DFT results

r2SCAN meta-GGA predicts that AgAs2O2Y2Zn in #115 has a quadrupole coupling size (Zn) of 1.08 MHz, a highest NQR line (Zn) of 0.325 MHz, a field gradient Vzz (As) of 6.89 ×10²¹ V/m², a field gradient's asymmetry (As) of 0.58, a quadrupole coupling size (As) of 51.8 MHz and a highest NQR line (As) of 27.3 MHz.
r2SCAN meta-GGA gives Ca3Ga4Ir4 in #217 a quadrupole coupling size (Ga) of 47.4 MHz and a highest NQR line (Ga) of 23.7 MHz.
r2SCAN+rVV10 predicts that Br6MgPu in #162 has a quadrupole coupling size (Br) of 114 MHz and a highest NQR line (Br) of 61.7 MHz.
r2SCAN meta-GGA gives thorium brannerite (O6ThTi2) a quadrupole coupling size (Ti) of 10.9 MHz and a highest NQR line (Ti) of 2.25 MHz.
r2SCAN+U predicts that Ba2NiRuO6 in P63/mmc has a quadrupole coupling size (Ru) of 14.1 MHz and a highest NQR line (Ru) of 4.22 MHz.
r2SCAN+U predicts that CrF6HgMo in #163 has a quadrupole coupling size (Mo) of 2.38 MHz, a highest NQR line (Mo) of 0.715 MHz, a field gradient Vzz (F) of -8.23 ×10²¹ V/m² and a field gradient's asymmetry (F) of 0.90.
r2SCAN meta-GGA gives InRuSc2 in #123 a quadrupole coupling size (Ru) of 68.3 MHz, a highest NQR line (Ru) of 20.5 MHz, a field gradient Vzz (In) of -1.75 ×10²¹ V/m², a field gradient's asymmetry (In) of 0.00, a quadrupole coupling size (In) of 32.7 MHz and a highest NQR line (In) of 5.45 MHz.
r2SCAN+rVV10 gives C7H5Cl2NO in #9 a quadrupole coupling size (N) of 2.77 MHz and a highest NQR line (N) of 2.54 MHz.
r2SCAN meta-GGA gives SrPt3Ge in Cmcm a quadrupole coupling size (Ge) of 41.9 MHz and a highest NQR line (Ge) of 6.98 MHz.
r2SCAN+rVV10 gives NiPRbS4 in #140 a quadrupole coupling size (S) of 26.5 MHz and a highest NQR line (S) of 14.3 MHz.
r2SCAN meta-GGA gives Ir2La3PtZn3 in #189 a quadrupole coupling size (Zn) of 7.47 MHz and a highest NQR line (Zn) of 2.22 MHz.
r2SCAN+U gives Br6CaKU in #163 a quadrupole coupling size (Ca) of 0.087 MHz, a highest NQR line (Ca) of 0.019 MHz, a field gradient Vzz (Br) of -7.82 ×10²¹ V/m², a field gradient's asymmetry (Br) of 0.34, a quadrupole coupling size (Br) of 58.3 MHz and a highest NQR line (Br) of 29.7 MHz.
r2SCAN meta-GGA predicts that IrNi2Sr in #166 has a quadrupole coupling size (Ni) of 3.20 MHz and a highest NQR line (Ni) of 1.60 MHz.
r2SCAN meta-GGA predicts that In2Pd3Zn2 in #12 has a quadrupole coupling size (In) of 186 MHz and a highest NQR line (In) of 30.9 MHz.
r2SCAN meta-GGA gives MoNbV in #74 a quadrupole coupling size (V) of 0.917 MHz, a highest NQR line (V) of 0.187 MHz, a field gradient Vzz (Mo) of 6.27 ×10²¹ V/m², a field gradient's asymmetry (Mo) of 0.21, a quadrupole coupling size (Mo) of 3.34 MHz and a highest NQR line (Mo) of 0.992 MHz.
r2SCAN meta-GGA predicts that Ga3MgPt3 in #148 has a quadrupole coupling size (Ga) of 32.4 MHz and a highest NQR line (Ga) of 17.0 MHz.
r2SCAN meta-GGA gives CaBiO2Br in P21/m a quadrupole coupling size (Bi) of 542 MHz, a highest NQR line (Bi) of 89.0 MHz, a field gradient Vzz (Br) of 2.74 ×10²¹ V/m², a field gradient's asymmetry (Br) of 0.18, a quadrupole coupling size (Br) of 20.5 MHz and a highest NQR line (Br) of 10.3 MHz.
r2SCAN meta-GGA gives LaHf2N3 in P-3m1 a quadrupole coupling size (Hf) of 643 MHz and a highest NQR line (Hf) of 138 MHz.
r2SCAN meta-GGA gives Sr2Pt4Sn3As in P-4m2 a quadrupole coupling size (As) of 64.9 MHz and a highest NQR line (As) of 32.5 MHz.
r2SCAN meta-GGA gives CuGe2MgSr in #119 a quadrupole coupling size (Mg) of 3.72 MHz, a highest NQR line (Mg) of 1.12 MHz, a field gradient Vzz (Cu) of -0.91 ×10²¹ V/m², a field gradient's asymmetry (Cu) of 0.00, a quadrupole coupling size (Cu) of 4.83 MHz and a highest NQR line (Cu) of 2.41 MHz.
r2SCAN+U gives CoF6Ge2 in #15 a quadrupole coupling size (Ge) of 88.6 MHz and a highest NQR line (Ge) of 14.3 MHz.
r2SCAN meta-GGA predicts that CuTaTe2 in #11 has a quadrupole coupling size (Ta) of 445 MHz and a highest NQR line (Ta) of 89.1 MHz.
r2SCAN meta-GGA gives Ca2Ga3Pt4Zn in #115 a quadrupole coupling size (Zn) of 0.193 MHz and a highest NQR line (Zn) of 0.058 MHz.
r2SCAN meta-GGA predicts that Ca6MgZn in #139 has a quadrupole coupling size (Zn) of 3.34 MHz and a highest NQR line (Zn) of 1.00 MHz.
r2SCAN meta-GGA predicts that Sc2NbRu5Si2 in P4/mbm has a quadrupole coupling size (Nb) of 12.8 MHz, a highest NQR line (Nb) of 2.13 MHz, a field gradient Vzz (Si) of 0.20 ×10²¹ V/m² and a field gradient's asymmetry (Si) of 0.06.
r2SCAN+rVV10 predicts that C11H8Cl2N2OZn in #15 has a quadrupole coupling size (Zn) of 5.28 MHz, a highest NQR line (Zn) of 1.47 MHz, a field gradient Vzz (O) of -18.4 ×10²¹ V/m², a field gradient's asymmetry (O) of 0.32, a quadrupole coupling size (O) of 11.4 MHz and a highest NQR line (O) of 3.35 MHz.
r2SCAN meta-GGA gives AlAu5In2 in #8 a quadrupole coupling size (Al) of 8.74 MHz and a highest NQR line (Al) of 2.37 MHz.
r2SCAN meta-GGA predicts that BiC2O6Sr in #15 has a quadrupole coupling size (Bi) of 1466 MHz, a highest NQR line (Bi) of 244 MHz, a field gradient Vzz (C) of 3.81 ×10²¹ V/m² and a field gradient's asymmetry (C) of 0.21.
r2SCAN+rVV10 gives AgFrHfTe3 in #11 a quadrupole coupling size (Hf) of 928 MHz and a highest NQR line (Hf) of 198 MHz.
r2SCAN meta-GGA predicts that K2O5OsSr in #71 has a quadrupole coupling size (Sr) of 40.6 MHz and a highest NQR line (Sr) of 6.63 MHz.
r2SCAN meta-GGA gives Ga3GeLa2Rh4 in #115 a quadrupole coupling size (Ge) of 15.7 MHz and a highest NQR line (Ge) of 2.61 MHz.
r2SCAN meta-GGA gives ScSrZn17 in #160 a quadrupole coupling size (Sc) of 2.21 MHz and a highest NQR line (Sc) of 0.473 MHz.